Calculated properties

crystal	space group	case	functional	result
hexagonal Re₃Mo₃Nb	P-6m2, no. 187	-	PBEsol, harmonic	ω_upper/ω_lower for the first phonon band gap (PBEsol, 1 if none) 1; E_ZPE from PBEsol phonons 29.1 meV atom⁻¹; vibrational entropy at 298 K (PBEsol) 238.7 J/(mol K)
tetragonal Cr₂VB₂	P4₂/mnm, no. 136	-	PBEsol, harmonic	ω_upper/ω_lower for the first phonon band gap (PBEsol, 1 if none) 1.44; E_ZPE from PBEsol phonons 77.4 meV atom⁻¹; vibrational entropy at 298 K (PBEsol) 71.0 J/(mol K)
Ba2SbI	Fm-3m	-	PBEsol, harmonic	ω_upper/ω_lower for the first phonon band gap (PBEsol, 1 if none) 1; E_ZPE from PBEsol phonons 12.9 meV atom⁻¹; vibrational entropy at 298 K (PBEsol) 215.6 J/(mol K); constant-volume heat capacity at 298 K (PBEsol, harmonic approximation) 98.8 J/(mol K)
tetragonal Ni₂LiP₂	I4/mmm, no. 139	-	PBEsol, harmonic	ω_upper/ω_lower for the first phonon band gap (PBEsol, 1 if none) 1.26; E_ZPE from PBEsol phonons 46.9 meV atom⁻¹; vibrational entropy at 298 K (PBEsol) 121.0 J/(mol K); constant-volume heat capacity at 298 K (PBEsol, harmonic approximation) 109.0 J/(mol K)
tetragonal ZrGeSb	P4/nmm, no. 129	element: Sb	PBEsol, harmonic	ω_upper/ω_lower for the first phonon band gap (PBEsol, 1 if none) 1.04; E_ZPE from PBEsol phonons 28.7 meV atom⁻¹; vibrational entropy at 298 K (PBEsol) 102.6 J/(mol K); Sb-projected mean phonon frequency from PBEsol 125 cm⁻¹; mean force constant of Sb (PBEsol) 122 N/m; DFT-PBEsol per-axis ⟨u²⟩^(1/2) of Sb at T = 0 K 0.0349 Å
cubic LuLa₇	Fm-3m, no. 225	-	PBEsol, harmonic	ω_upper/ω_lower for the first phonon band gap (PBEsol, 1 if none) 1; E_ZPE from PBEsol phonons 11.5 meV atom⁻¹; vibrational entropy at 298 K (PBEsol) 448.0 J/(mol K)
tetragonal Ru₂YSi₂	I4/mmm, no. 139	-	PBEsol, harmonic	ω_upper/ω_lower for the first phonon band gap (PBEsol, 1 if none) 1.39; E_ZPE from PBEsol phonons 45.0 meV atom⁻¹; vibrational entropy at 298 K (PBEsol) 130.0 J/(mol K)
orthorhombic ZnCs₂O₂	Ibam, no. 72	-	PBEsol, harmonic	ω_upper/ω_lower for the first phonon band gap (PBEsol, 1 if none) 1.22; E_ZPE from PBEsol phonons 33.3 meV atom⁻¹; vibrational entropy at 298 K (PBEsol) 195.5 J/(mol K)
hexagonal Al₂Sr₃C₁₂	P-6m2, no. 187	element: C	PBEsol, harmonic	ω_upper/ω_lower for the first phonon band gap (PBEsol, 1 if none) 1; E_ZPE from PBEsol phonons 121.0 meV atom⁻¹; vibrational entropy at 298 K (PBEsol) 252 J/(mol K); constant-volume heat capacity at 298 K (PBEsol, harmonic approximation) 231 J/(mol K); C-projected mean phonon frequency from PBEsol 854 cm⁻¹; DFT-PBEsol per-axis ⟨u²⟩^(1/2) of C at T = 298 K 0.066 Å
cubic Pt₃Th₃Sb₄	I-43d, no. 220	-	PBEsol, harmonic	ω_upper/ω_lower for the first phonon band gap (PBEsol, 1 if none) 1; E_ZPE from PBEsol phonons 20.6 meV atom⁻¹; vibrational entropy at 298 K (PBEsol) 424 J/(mol K); constant-volume heat capacity at 298 K (PBEsol, harmonic approximation) 243 J/(mol K)
Ca3Y5Cu2Zn2	P4/mmm	element: Ca	PBEsol, harmonic	ω_upper/ω_lower for the first phonon band gap (PBEsol, 1 if none) 1; E_ZPE from PBEsol phonons 21.0 meV atom⁻¹; vibrational entropy at 298 K (PBEsol) 505 J/(mol K); Ca-projected mean phonon frequency from PBEsol 128 cm⁻¹; mean force constant of Ca (PBEsol) 43 N/m
orthorhombic SrRa₂Cl₆	Immm, no. 71	-	PBEsol, harmonic	ω_upper/ω_lower for the first phonon band gap (PBEsol, 1 if none) 1; E_ZPE from PBEsol phonons 22.0 meV atom⁻¹; vibrational entropy at 298 K (PBEsol) 377.1 J/(mol K)
tetragonal Hf₂ScLiN₄	I-4m2, no. 119	-	PBEsol, harmonic	ω_upper/ω_lower for the first phonon band gap (PBEsol, 1 if none) 1; E_ZPE from PBEsol phonons 65.9 meV atom⁻¹; vibrational entropy at 298 K (PBEsol) 149.6 J/(mol K); constant-volume heat capacity at 298 K (PBEsol, harmonic approximation) 153.6 J/(mol K)
cubic CeCs₂Br₆	Fm-3m, no. 225	element: Cs	PBEsol, harmonic	ω_upper/ω_lower for the first phonon band gap (PBEsol, 1 if none) 1.2; E_ZPE from PBEsol phonons 14.3 meV atom⁻¹; vibrational entropy at 298 K (PBEsol) 506.7 J/(mol K); constant-volume heat capacity at 298 K (PBEsol, harmonic approximation) 220.5 J/(mol K); Cs-projected mean phonon frequency from PBEsol 38 cm⁻¹; DFT-PBEsol per-axis ⟨u²⟩^(1/2) of Cs at T = 298 K 0.229 Å
LiRh2Ge	Fm-3m	-	PBEsol, harmonic	ω_upper/ω_lower for the first phonon band gap (PBEsol, 1 if none) 1.07; E_ZPE from PBEsol phonons 45.8 meV atom⁻¹; vibrational entropy at 298 K (PBEsol) 103.2 J/(mol K)
cubic VCu₄SCl₆	F-43m, no. 216	-	PBEsol, harmonic	ω_upper/ω_lower for the first phonon band gap (PBEsol, 1 if none) 1.53; E_ZPE from PBEsol phonons 31.8 meV atom⁻¹; vibrational entropy at 298 K (PBEsol) 433 J/(mol K)
tetragonal CdBaSi	I4₁md, no. 109	-	PBEsol, harmonic	ω_upper/ω_lower for the first phonon band gap (PBEsol, 1 if none) 1.65; E_ZPE from PBEsol phonons 22.2 meV atom⁻¹; vibrational entropy at 298 K (PBEsol) 129.3 J/(mol K); constant-volume heat capacity at 298 K (PBEsol, harmonic approximation) 72.3 J/(mol K)
tetragonal Ni₂HoBaO₅	P4/mmm, no. 123	-	PBEsol, harmonic	ω_upper/ω_lower for the first phonon band gap (PBEsol, 1 if none) 1; E_ZPE from PBEsol phonons 54.2 meV atom⁻¹; vibrational entropy at 298 K (PBEsol) 203.4 J/(mol K)
orthorhombic thorium oxycarbonate (ThO(CO3))	Amm2, no. 38	-	PBEsol, harmonic	ω_upper/ω_lower for the first phonon band gap (PBEsol, 1 if none) 1.09; E_ZPE from PBEsol phonons 93.6 meV atom⁻¹; vibrational entropy at 298 K (PBEsol) 111.6 J/(mol K); constant-volume heat capacity at 298 K (PBEsol, harmonic approximation) 99.6 J/(mol K)
tetragonal CuYSi	I4₁md, no. 109	-	PBEsol, harmonic	ω_upper/ω_lower for the first phonon band gap (PBEsol, 1 if none) 1.54; E_ZPE from PBEsol phonons 35.3 meV atom⁻¹; vibrational entropy at 298 K (PBEsol) 93.3 J/(mol K); constant-volume heat capacity at 298 K (PBEsol, harmonic approximation) 69.0 J/(mol K)
tetragonal RuTcTiSb	P4/nmm, no. 129	element: Sb	PBEsol, harmonic	ω_upper/ω_lower for the first phonon band gap (PBEsol, 1 if none) 1; E_ZPE from PBEsol phonons 35.7 meV atom⁻¹; vibrational entropy at 298 K (PBEsol) 116.0 J/(mol K); Sb-projected mean phonon frequency from PBEsol 171 cm⁻¹; mean force constant of Sb (PBEsol) 233 N/m; DFT-PBEsol per-axis ⟨u²⟩^(1/2) of Sb at T = 0 K 0.0302 Å
Li2Mg(CO3)2	P-1	-	PBEsol, harmonic	ω_upper/ω_lower for the first phonon band gap (PBEsol, 1 if none) 1.21; E_ZPE from PBEsol phonons 104.7 meV atom⁻¹; vibrational entropy at 298 K (PBEsol) 156 J/(mol K); constant-volume heat capacity at 298 K (PBEsol, harmonic approximation) 169 J/(mol K)
orthorhombic lutetium oxide hydroxide (LuO(OH))	Pca2₁, no. 29	-	PBEsol, harmonic	ω_upper/ω_lower for the first phonon band gap (PBEsol, 1 if none) 1.23; E_ZPE from PBEsol phonons 117.5 meV atom⁻¹; vibrational entropy at 298 K (PBEsol) 72.8 J/(mol K)
tetragonal ZnCuCsS₂	I-4m2, no. 119	element: Cu	PBEsol, harmonic	ω_upper/ω_lower for the first phonon band gap (PBEsol, 1 if none) 1.35; E_ZPE from PBEsol phonons 27.5 meV atom⁻¹; vibrational entropy at 298 K (PBEsol) 195.5 J/(mol K); constant-volume heat capacity at 298 K (PBEsol, harmonic approximation) 118.0 J/(mol K); Cu-projected mean phonon frequency from PBEsol 90 cm⁻¹; DFT-PBEsol per-axis ⟨u²⟩^(1/2) of Cu at T = 298 K 0.150 Å